Calculated properties

With r2SCAN+U, we obtain for a statistically disordered mixed crystal of La$_{0.125}$Ca$_{0.875}$VO$_3$ (Pnma) a ΔH$_{mix}$ of -7.5 meV/atom, an interaction parameter Ω of -0.343 eV per shared site, a net spin magnetic moment per atom of 0.00 μ_B/atom, a density of 4.60 g/cc and a V/V$_{Vegard}$ − 1 of 0.0 %.